Computed values

- La4BiAs2Te [P2/m]: r2SCAN average of the 6 shortest interatomic distances from the Bi site 3.282 angstrom